[r2SCAN+rVV10] CuS2Cl6 [P-1]: volumetric mass density = 2.65 g/cm^3, energy above the convex hull of competing phases = 27 meV atom⁻¹, atomization energy per atom = 2.47 eV/atom
[PBE] thiospinel CuIr2S4 [Fd-3m]: volumetric mass density = 7.84 g/cm^3, energy above the convex hull of competing phases = -28 meV atom⁻¹, atomization energy per atom = 4.73 eV/atom, DOS(EF) = 0.61 per eV per atom [experiment: density = 7.84 g/cm³ (cuproiridisite)]
[r2SCAN] Ca3Cu4Cd4 [I-43m]: volumetric mass density = 5.67 g/cm^3, energy above the convex hull of competing phases = 97 meV atom⁻¹, atomization energy per atom = 2.54 eV/atom, DOS(EF) = 0.43 per eV per atom
[r2SCAN+D4] Ge2H6BrCl [Cm]: volumetric mass density = 2.62 g/cm^3, energy above the convex hull of competing phases = 45 meV atom⁻¹
[r2SCAN] alpha-vanadium(V) oxide: volumetric mass density = 3.39 g/cm^3, atomization energy per atom = 5.83 eV/atom [experiment: density = 3.35 g/cm³ (298 K), cohesive energy = 3802 kJ/mol, or 5.629 eV per atom (orthorhombic, atomization energy at 0 K)]
[r2SCAN+rVV10] BaBi2 [P2_1/m]: volumetric mass density = 8.22 g/cm^3, energy above the convex hull of competing phases = -19 meV atom⁻¹, atomization energy per atom = 3.26 eV/atom, DOS(EF) = 0.12 per eV per atom
[r2SCAN] RhInSn [F-43m]: volumetric mass density = 8.86 g/cm^3, atomization energy per atom = 4.11 eV/atom, DOS(EF) = 0.47 per eV per atom
[r2SCAN] NaAgBr2 [Pmmn]: volumetric mass density = 3.98 g/cm^3, energy above the convex hull of competing phases = 46 meV atom⁻¹, atomization energy per atom = 2.74 eV/atom